Simulation summary

Formula & Symmetry & Method & Result \\
\hline
Ra3CoTa2O9 & P-3m1 & hybrid DFT (HSE06) & theoretical direct gap E_g^dir 4.24 eV; theoretical energy gap including spin-orbit interaction 4.00 eV \\
monoclinic SrTeO₃ & P2₁/c & DD-r2SCANH & theoretical minimum direct energy gap 6.212 eV \\